Simulation summary

Within r2SCAN+rVV10, F$_{4}$GeSn (space group P2$_{1}$, monoclinic) is found to have a volume of the unit cell of 191.6 Å³ and a number of formula units Z of 2. AlCoCu$_{4}$Pt (space group Pm, monoclinic) was studied in PBEsol, where its unit cell volume equals 171.8 Å³ and its number of atoms in the cell equals 14. Within r2SCAN+rVV10, VP2 (space group C2/m) is found to have a conventional cell volume of 162.4 Å³ and a number of atoms in the cell of 12. Within r2SCAN+U, NiTeO$_{3}$ (nickel tellurite) (space group P6$_{3}$, hexagonal) is found to have a unit cell volume (10 atoms) of 142.5 Å³ and a volume per atom of 14.25 Å³. KBi2FeO6 (space group P21) was studied in r²SCAN, where its unit cell volume (Z = 2) equals 268.6 Å³. LaCoO3 (space group R-3c) was studied in r2SCAN+U, where its volume of the unit cell (hexagonal axes) equals 334.8 Å³ and its number of formula units Z equals 6. Within SevenNet-0 (machine-learned potential), HgZnTe2 (space group P3m1) is found to have a cell volume V (4 atoms) of 132.0 Å³ and a volume per atom of 33.00 Å³. Within PBEsol, InSeO3F (space group P-1) is found to have a volume of the unit cell (Z = 2) of 168.4 Å³ and a volume per atom of 14.03 Å³. Within SevenNet-0 (machine-learned potential), O$_{3}$S$_{3}$Sc$_{4}$ (space group P2/m, monoclinic) is found to have a volume of the conventional unit cell of 158.0 Å³, a number of formula units Z of 1 and a volume per atom of 15.80 Å³. Ba4RhAsCl2 (space group P2/m) was studied in optB86b-vdW, where its unit cell volume (Z = 1) equals 272.1 Å³. chalcopyrite AlAs$_{2}$Ga was studied in r²SCAN, where its unit cell volume equals 365.1 Å³, its number of atoms in the cell equals 16 and its volume per atom equals 22.82 Å³. Within r2SCAN+rVV10, F$_{6}$TiTl$_{2}$ (space group Fm-3m, cubic) is found to have a cell volume V (Z = 4) of 603.7 Å³. tetragonal perovskite BTO was studied in SCAN, where its unit-cell volume equals 64.80 Å³, its number of formula units Z equals 1 and its volume per atom equals 12.96 Å³. Within rMS-RPBEl, Ba$_{3}$La (space group Fm-3m, cubic) is found to have a cell volume V (16 atoms) of 908.5 Å³ and a volume per atom of 56.78 Å³. MnNi (space group Cmmm, orthorhombic) was studied in PBEsol (remark: doubtful), where its cell volume V equals 133.1 Å³ and its number of formula units Z equals 6. Within r2SCAN+U+rVV10, CuMoO$_{4}$ (copper(II) molybdate) (space group Imma, orthorhombic) is found to have a unit cell volume of 307.4 Å³ and a number of formula units Z of 4. AsRh$_{3}$Zn$_{2}$ (space group P-3m1, trigonal) was studied in r2SCAN-L, where its unit cell volume equals 83.59 Å³, its number of atoms in the cell equals 6 and its volume per atom equals 13.93 Å³. Within r2SCAN+rVV10, C$_{2}$Cl$_{3}$NS$_{2}$ (space group P2$_{1}$/m, monoclinic) is found to have a cell volume (Z = 2) of 333.3 Å³. Within PBE, MoSiC2 (space group R3m) is found to have a unit-cell volume (hexagonal axes) of 140.8 Å³ and a number of formula units Z of 3. Within r²SCAN, AlCo$_{3}$MoTa$_{3}$ (space group P-6m2, hexagonal) is found to have a volume of the unit cell of 116.4 Å³, a number of formula units Z of 1 and a volume per atom of 14.55 Å³. HgMg$_{2}$S$_{5}$Zn$_{2}$ (space group I-4m2, tetragonal) was studied in PBEsol, where its cell volume (20 atoms) equals 434.0 Å³. Within PBEsol+D3(BJ), CdHgMgTe$_{4}$Zn (space group C2, monoclinic) is found to have a unit cell volume of 496.4 Å³, a number of formula units Z of 2 and a volume per atom of 31.02 Å³. Within PBEsol, Ga$_{2}$STe$_{2}$ (space group Imm2, orthorhombic) is found to have a unit cell volume of 279.4 Å³ and a number of formula units Z of 2. Within PBEsol, FeMnNi (space group I4mm, tetragonal) (remark: doubtful) is found to have a cell volume (6 atoms) of 62.72 Å³. AsCsF$_{6}$Sn (space group R3m, rhombohedral) was studied in r²SCAN, where its cell volume (hexagonal axes, 27 atoms) equals 640.2 Å³. F$_{6}$MoNa (space group Fm-3m, cubic) was studied in PET-OMat-S (machine-learned potential), where its unit cell volume (Z = 4) equals 607.3 Å³. Ga$_{2}$SSe (space group P-6m2, hexagonal) was studied in SevenNet-l3i5+D3(BJ) (machine-learned potential), where its unit-cell volume equals 182.8 Å³ and its number of formula units Z equals 2. Within PBEsol, AlCaNi$_{3}$Zn (space group P2/m, monoclinic) is found to have a conventional cell volume (6 atoms) of 87.19 Å³. BaHfKNO$_{5}$W (space group Imm2, orthorhombic) was studied in r²SCAN, where its unit cell volume equals 274.6 Å³ and its number of formula units Z equals 2. AsGa$_{5}$N$_{2}$Sb$_{2}$ (space group Cm, monoclinic) was studied in PET-MAD-S 1.6 (machine-learned potential), where its unit cell volume equals 386.8 Å³, its number of atoms in the cell equals 20 and its volume per atom equals 19.34 Å³. Within PBEsol, rock-salt lithium hydride is found to have a cell volume of 62.71 Å³ and a number of formula units Z of 4. Within PET-OMAD-S (machine-learned potential), Ca$_{3}$Pd$_{2}$ (space group Immm, orthorhombic) is found to have a volume of the unit cell (10 atoms) of 245.9 Å³ and a volume per atom of 24.59 Å³.